{"compound": "CrTiVTe4", "space_group": "Cm", "method": "r²SCAN", "stiffness coefficient c44 [GPa]": 28.5, "stiffness coefficient c55 [GPa]": 25.2, "stiffness coefficient c66 [GPa]": 32.5, "stiffness coefficient c15 [GPa]": -7.1, "stiffness coefficient c25 [GPa]": 11.9, "stiffness coefficient c35 [GPa]": 8.4}
{"compound": "BaRh2Si9", "space_group": "C2/c", "system": "n-type carriers", "method": "HSE06+SOC", "highest power factor normalised by the relaxation time at 300 K [×10¹⁰ W/(m K² s)]": 5.6, "highest power factor normalised by the relaxation time at 600 K [×10¹⁰ W/(m K² s)]": 14, "highest power factor normalised by the relaxation time at 900 K [×10¹⁰ W/(m K² s)]": 20}
{"compound": "diamond(111)–Pb interface", "method": "r²SCAN", "specific interface energy γi [J m⁻²]": 3.73}
{"compound": "ordered Y3Hf0.5Ti0.5O", "space_group": "Pmma", "system": "2 + 2 superlattice", "method": "GGA-PBEsol", "atomic volume [Å³/atom]": 21.2}